{"compound": "tetragonal Zn4Pt15Sb", "space_group": "P4/mmm", "method": "r²SCAN", "number of 5d electrons per platinum atom in filled states": 9.0, "centroid of the occupied Pt 5d PDOS (E_F = 0) [eV]": -3.37, "number of 3d electrons per zinc atom in filled states": 10, "centroid of the occupied Zn 3d PDOS (E_F = 0) [eV]": -7.09, "number of 5s electrons per antimony atom in filled states": 1.7, "centroid of the occupied Sb 5s PDOS (E_F = 0) [eV]": -10.02}
{"compound": "BaFeP2O7", "space_group": "P21/c", "method": "r2SCAN+U", "number of 5p electrons per barium atom in filled states": 5.9, "barium 5p band centre (filled states only, valence band top at zero) [eV]": -11.44, "number of 3d electrons per iron atom in filled states": 6.2, "iron 3d band centre (filled states only, valence band top at zero) [eV]": -3.26, "number of 3p electrons per phosphorus atom in filled states": 1.1, "phosphorus 3p band centre (filled states only, valence band top at zero) [eV]": -6.68}
{"compound": "C26H28Cl2N4O2RuS2", "space_group": "C2", "method": "r2SCAN+rVV10", "number of 2p electrons per carbon atom in filled states": 2.9, "carbon 2p band centre (filled states only, valence band top at zero) [eV]": -5.51, "number of 2p electrons per oxygen atom in filled states": 4.8, "oxygen 2p band centre (filled states only, valence band top at zero) [eV]": -3.70, "number of 3p electrons per sulfur atom in filled states": 2.5, "sulfur 3p band centre (filled states only, valence band top at zero) [eV]": -6.59}
{"compound": "orthorhombic V3Ta2B6", "space_group": "Cmmm", "method": "r²SCAN", "number of 5d electrons per tantalum atom in filled states": 4.0, "centroid of the occupied Ta 5d PDOS (E_F = 0) [eV]": -3.70, "number of 3d electrons per vanadium atom in filled states": 3.9, "centroid of the occupied V 3d PDOS (E_F = 0) [eV]": -2.68, "number of 2p electrons per boron atom in filled states": 2.6, "centroid of the occupied B 2p PDOS (E_F = 0) [eV]": -5.26}